When the (010) face of As3 Cu1 Sn2 (Cc) (thickness t = 12.4 Å) is calculated with optPBE-vdW, the electron work function is 4.7 eV.
When the (331) face of Fe1 N1 (F-43m) (outermost layer a half layer of Fe, subsurface a half layer of N and Fe) is calculated with r2SCAN, the electron work function is 4.2 eV.
When the (110) surface of Na2Ga7Ge (P-4m2) is calculated with r2SCAN, the electron work function is 3.8 eV.
We ran r2SCAN on the (010) surface of Y6BSe3S2 (C2/m) (ending in SeS over 2 Y) and found that its electron work function is 2.5 eV.
When the (111) face of CsCl-type GdCd (outermost layer Gd, subsurface Cd) is calculated with r2SCAN, the electron work function is 2.6 eV.
When the (010) face of Cu1 Nb1 Te2 (P21/m) (thickness t = 3.8 Å) is calculated with PBEsol, the electron work function is 4.4 eV.
We ran r2SCAN on the (100) face of rocksalt DyP (outermost layer DyP, subsurface DyP) and found that its electron work function is 4.1 eV.
When the (21-30) face of Al1 Fe3 Sc2 (P63/mmc) is calculated with r2SCAN, the electron work function is 3.6 eV.
We ran r2SCAN on the (221) surface of CoNiBe2 (P4/mmm) (no spin) and found that its electron work function is 4.6 eV.
We ran r2SCAN on the (111) face of Ag5 Li5 Mg2 (C2/m) and found that its electron work function is 3.2 eV.
We ran TASK on the (11-20) face of Al1 Ba1 Pd1 Zn1 (R3m) (thickness t = 10.9 Å) and found that its electron work function is 2.2 eV.
We ran OFR2 on the (010) face of Pd1 Ta4 (Fmmm) (thickness t = 9.0 Å) and found that its electron work function is 4.6 eV.
We ran r2SCAN on the (110) face of Al3 Mn1 Ru2 (P4/mmm) and found that its electron work function is 4.7 eV.
When the (01-12) face of Mg2 Ni3 Rh1 (R-3m) (outermost layer a half layer of Ni, subsurface Mg) is calculated with r2SCAN, the electron work function is 4.1 eV.
When the (001) face of Au2 Ir1 La4 Pt1 (P2/m) (outermost layer 2 La, subsurface IrPt) is calculated with r2SCAN, the electron work function is 2.8 eV.
We ran r2SCAN on the (100) face of Nb1 Ta3 Ti1 (C2/m) (outermost layer TaNb, subsurface TiTa) and found that its electron work function is 3.9 eV.
When the (11-20) face of La1 Mg1 Pd4 Sc2 (R-3m) (thickness t = 11.4 Å) is calculated with HSE03, the electron work function is 3.5 eV.
When the (100) face of Cu4 Ga2 Sc1 Ti1 (P4/mmm) (outermost layer ScCu2Ga, subsurface TiCu2Ga) is calculated with r2SCAN, the electron work function is 4.0 eV.
When the (0001) face of Au1 Ba2 Cu1 Sb2 (P-6m2) (outermost layer a half layer of Ba, subsurface CuSb) is calculated with r2SCAN+rVV10, the electron work function is 1.5 eV.
When the (112) face of Ag1 Hg1 Pd2 (I4/mmm) is calculated with PBEsol, the electron work function is 4.9 eV.
We ran r2SCAN on the (001) surface of Zr4CoP (P4/mcc) (ending in CoP over 4 Zr) and found that its electron work function is 4.2 eV.
When the (100) face of Al2 O1 Y6 (Fm-3m) (outermost layer Y2Al2, subsurface Y4O) is calculated with r2SCAN, the electron work function is 2.8 eV.
We ran r2SCAN on the (011) face of La3 Pd4 Zn4 (Immm) and found that its electron work function is 3.0 eV.
We ran r2SCAN+rVV10 on the (110) face of Sc3 Se2 Te2 (C2/m) (thickness t = 11.1 Å) and found that its electron work function is 4.2 eV.
We ran GAM on the (100) face of As1 Ni1 O4 (I41md) (thickness t = 9.3 Å) and found that its electron work function is 7.2 eV.
We ran r2SCAN+SOC on the (110) surface of ZrRuRhGa (F-43m) (4.4 Å film) and found that its electron work function is 4.1 eV.
We ran r2SCAN on the (010) face of Cr6 Ge6 Y1 (Amm2) (outermost layer 2 Ge, subsurface 2 Cr) and found that its electron work function is 4.7 eV.
When the (110) face of Al5 Cu1 Ir1 Ni3 (P4mm) (thickness t = 8.2 Å) is calculated with HISS, the electron work function is 4.9 eV.
We ran r2SCAN on the (100) surface of SrMg2MnN4 (Pmn21) (ending in half a plane of N over Mg) and found that its electron work function is 3.3 eV.
When the (201) face of Be2 Ni3 Zr1 (Cmmm) (spin polarisation off) is calculated with LDA, the electron work function is 4.7 eV.
We ran r2SCAN on the (100) face of Ge4 Pt3 Sr2 Zn1 (P-4m2) (outermost layer SrPtZnGe2, subsurface SrPt2Ge2) and found that its electron work function is 3.9 eV.
We ran r2SCAN+rVV10 on the (001) surface of SrRhPdBi2 (P21/m) (ending in half a plane of Sr over Bi) and found that its electron work function is 2.3 eV.